Formula	Space group	Theory	Remark	Result
Lu4PAsSb2	P2/m, no. 10	PET-OMAD-S (machine-learned potential)	-	unit-cell volume (8 atoms) 192.9 Å³
MoRu3	P6_3/mmc, no. 194	PBE	-	unit-cell volume 113.8 Å³; number of atoms in the cell 8
Sc6ZnSiO2	Fm-3m, no. 225	r²SCAN	-	unit-cell volume 642.8 Å³; number of formula units Z 4; volume per atom 16.07 Å³
ZrTa5C6	P2/m	PET-OMAD-S (machine-learned potential)	-	unit-cell volume 134.2 Å³; number of formula units Z 1
ScGa2Cu3O6	C2/m, no. 12	PBEsol	doubtful: it relaxed to a cell whose proportions differ from the given one's by over 8%	unit-cell volume (Z = 2) 276.0 Å³; volume per atom 11.50 Å³
NbAs2	C2/m	PBEsol	-	unit-cell volume (Z = 4) 212.5 Å³
Pb7GaTi8O24	P4mm, no. 99	r²SCAN	-	unit-cell volume 532.0 Å³; number of atoms in the cell 40; volume per atom 13.30 Å³
TaNi2P2	P-3m1	optPBE-vdW	-	unit-cell volume (5 atoms) 69.40 Å³; volume per atom 13.88 Å³